Computed values

Calculations on VTiGe in P4/nmm with r2SCAN yield a unit-cell volume (6 atoms) of 89.70 Å³.
Calculations on V2MgCuO6 in P-1 with r2SCAN+U yield a cell volume of 219.6 Å³, a number of formula units Z of 2 and a volume per atom of 10.98 Å³.
With LDA, we obtain for MgPb4S5 in R3m a unit cell volume (hexagonal axes, 30 atoms) of 912.3 Å³.
Calculations on CsIr2As2 in I4/mmm with r2SCAN+rVV10 yield a unit cell volume (10 atoms) of 235.4 Å³.